TaTcOsGe (space group F-43m) was studied in r2SCAN with spin-orbit coupling, where its signed inversion gap at the r2SCAN level (positive if normal, negative if inverted) equals -0.05 eV.